{"formula": "K2CoF2Br2", "sg": "C2/m", "xc": "GGA-PBEsol", "min. optical phonon freq. at Γ (imag. as negative) [cm^-1]": 67.23}
{"formula": "La3Al2", "sg": "Immm, no. 71", "case": "on the lattice of La3In2", "xc": "HSE", "min. optical phonon freq. at Γ (imag. as negative) [cm^-1]": -32.09}
{"formula": "Ga5Al3TeSe7", "sg": "P3m1", "case": "-0.75% biaxial strain in the (0001) plane", "xc": "PET-OMat-S+D3(BJ) (machine-learned potential)", "min. optical phonon freq. at Γ (imag. as negative) [cm^-1]": 11.67}
{"formula": "Na2AuAs", "sg": "Cmcm, no. 63", "xc": "GGA-PBEsol", "min. optical phonon freq. at Γ (imag. as negative) [cm^-1]": 46.37, "directionally averaged lattice thermal conductivity κL at 300 K [W/mK]": 1.367, "average lattice thermal conductivity of the isotopically pure crystal at 300 K [W/mK]": 1.367}
{"formula": "eta-Ti3N2", "sg": "R-3m", "case": "at 4.5 GPa", "xc": "r²SCAN", "min. optical phonon freq. at Γ (imag. as negative) [cm^-1]": 159.1}
{"formula": "CaHgZn2Te4", "sg": "I-4, no. 82", "xc": "PET-OMat-S (machine-learned potential)", "min. optical phonon freq. at Γ (imag. as negative) [cm^-1]": 32.92, "directionally averaged lattice thermal conductivity κL at 300 K [W/mK]": 0.882, "phonon thermal conductivity perpendicular to the c-axis at 300 K [W/mK]": 0.974, "lattice thermal conductivity parallel to c (300 K) [W/mK]": 0.698, "average lattice thermal conductivity of the isotopically pure crystal at 300 K [W/mK]": 0.887}
{"formula": "ordered HfSi1.5Ge0.5C2", "sg": "R3m, no. 160", "case": "at 6 GPa", "xc": "GGA-PBEsol", "min. optical phonon freq. at Γ (imag. as negative) [cm^-1]": 27.54}
{"formula": "SrPdAuSi2", "sg": "I-4m2, no. 119", "xc": "MACE-MPA-0 (machine-learned potential)", "min. optical phonon freq. at Γ (imag. as negative) [cm^-1]": 62.07}
{"formula": "Ta3Cr", "sg": "P4/mmm", "case": "+2% biaxial strain in the (100) plane, other dimensions held", "xc": "PET-OMat-S (machine-learned potential)", "min. optical phonon freq. at Γ (imag. as negative) [cm^-1]": 84.75}
{"formula": "Ba2Al3Si", "sg": "P-6m2, no. 187", "xc": "GGA-PBEsol", "min. optical phonon freq. at Γ (imag. as negative) [cm^-1]": 70.93, "basal-plane resistivity due to electron-phonon scattering at 300 K [uOhm cm]": 69.90, "e-ph coupling constant": 0.777, "electron mean free path λ (300 K) [nm]": 2.457}
{"formula": "YGa12", "sg": "Fm-3m, no. 225", "xc": "GGA-PBEsol", "min. optical phonon freq. at Γ (imag. as negative) [cm^-1]": -67.19}
{"formula": "CuHg2GaSe4", "sg": "I-4", "case": "+1.5% shear strain between [110] and [001]", "xc": "r²SCAN", "min. optical phonon freq. at Γ (imag. as negative) [cm^-1]": 28.70}
{"formula": "CaYPt2", "sg": "P4/mmm, no. 123", "case": "+0.75% uniaxial strain along [001]", "xc": "HSE", "min. optical phonon freq. at Γ (imag. as negative) [cm^-1]": 69.59}
{"formula": "HfThBr8", "sg": "I-4m2, no. 119", "xc": "PET-MAD-S 1.6 (machine-learned potential)", "min. optical phonon freq. at Γ (imag. as negative) [cm^-1]": 21.29}
{"formula": "ordered W0.75Mo0.25Ta2", "sg": "Immm, no. 71", "case": "at 8 GPa", "xc": "PET-OMAD-S (machine-learned potential)", "min. optical phonon freq. at Γ (imag. as negative) [cm^-1]": 87.84}
{"formula": "LaBiRuAlO6", "sg": "R3, no. 146", "xc": "r²SCAN", "min. optical phonon freq. at Γ (imag. as negative) [cm^-1]": -870.7}